Computed values

HSE06+BSE gives Cl4Cs2F2Ge (I4/mmm) (at 1 GPa) a binding energy of the lowest direct exciton of 1.692 eV, an energy of the lowest bright exciton of 3.387 eV and a refractive index at 589 nm with excitons of 1.744.